First-principles data

Calculations on CeZrPd2Sb2 (space group P-3m1) with r²SCAN (remark: not the ground state) yield a magnetic moment of 1.27 μB per formula unit.
Calculations on CdInPuBr6 (space group P-31c) with r2SCAN+rVV10 yield a total magnetic moment of 5.00 μB per formula unit.
With r²SCAN, we obtain for MnRuIrSn (space group P42/mmc) a net magnetic moment of 0.00 μB/formula unit.
With r²SCAN, we obtain for VW3 (space group Fm-3m) a total spin moment of 0.00 μB/formula unit.
With r2SCAN+rVV10, we obtain for WAsO4 (space group Pmc21) a magnetic moment of 0.00 μB/formula unit.
With r2SCAN+U, we obtain for KLaVO4 (space group P4/nmm) a magnetic moment of 0.00 μB per formula unit.
With r²SCAN, we obtain for FrAu (space group Fm-3m) a total spin moment per formula unit of 0.00 μB.
With PBE+U, we obtain for Mn2Co2Nb2O9 (space group P1) a total magnetic moment of 0.00 μB/formula unit.
With r²SCAN, we obtain for ScTi2N2 (space group R-3m) a net moment per formula unit of 0.00 μB.
With r2SCAN+rVV10, we obtain for TlC7F (space group P3) a magnetic moment per formula unit of 0.00 μB.
Calculations on HSi2O3Cl (space group P3) with optB86b-vdW yield a total magnetic moment of 0.00 μB per formula unit.
Calculations on MnFeAs (space group P-62m) with AM05 (remark: other calculations of this phase find no net moment) yield a net moment of 4.45 μB/formula unit.
With r2SCAN+rVV10, we obtain for KIBr2Cl2 (space group Ima2) a magnetic moment per formula unit of 0.00 μB.
With r²SCAN, we obtain for rhenium diboride (space group R-3m) a total spin moment of 0.00 μB/formula unit.
With r²SCAN, we obtain for Sc3In2N5 (space group P4/nmm) a net magnetic moment per f.u. of 0.00 μ_B.
With r²SCAN, we obtain for CrPd15Cu4 (space group P4/mmm) a magnetic moment of 0.00 μB per formula unit.
With HISS, we obtain for Cd3Mn3Se4Te2 (space group P3m1) (remark: not the ground state) a net magnetic moment per f.u. of 15.0 μ_B.
With PBEsol+U, we obtain for HfVTi2O8 (space group Pmm2) (remark: another spin order may be lower) a total magnetic moment per formula unit of 1.00 μB.
Calculations on Sc5GeSe5 (space group C2/m) with r²SCAN yield a total magnetic moment of 0.00 μB/formula unit.
With r²SCAN, we obtain for NaZnSiO3(OH) (space group P212121) a net moment per formula unit of 0.00 μB.
Calculations on scheelite dysprosium orthovanadate with r²SCAN (remark: 4f moments left out) yield a magnetic moment of 0.00 μB per formula unit.
With BLYP, we obtain for MgMn3SeSTe2 (space group Cm) (remark: another spin order may be lower) a total magnetic moment of 15.00 μB per formula unit.
Calculations on Th3C2N3 (space group Cm) with PBE yield a net magnetic moment of 0.00 μB/formula unit.
Calculations on Tl2CuUBr8 (space group P2/m) with r2SCAN+U yield a total magnetic moment of 0.00 μB per formula unit.
Calculations on YAuIn (space group F-43m) with r²SCAN yield a magnetic moment of 0.00 μB/formula unit.
Calculations on Nb3Te2 (space group I4/mmm) with optB86b-vdW yield a total spin moment of 0.00 μB per formula unit.
Calculations on CdBr3Cl2 (space group P-1) with r2SCAN+rVV10 yield a total magnetic moment per formula unit of 0.00 μB.
Calculations on SrAu5Cd (space group I-4m2) with r²SCAN yield a total magnetic moment of 0.00 μB per formula unit.
With MS-B86bl, we obtain for Ca4FeO5 (space group I4/m) (remark: another spin order may be lower) a magnetic moment per formula unit of 4.0 μB.
With r2SCAN+rVV10, we obtain for Fe2Ga2S5 (space group P63/mmc) (remark: not the ground state) a total magnetic moment of 8.00 μB per formula unit.
Calculations on Tl2SnTeBr2 (space group P3m1) with r²SCAN yield a magnetic moment of 0.00 μB per formula unit.
With HSE06, we obtain for actinium sesquisulfide (space group I-42d) a net magnetic moment per f.u. of 0.00 μ_B.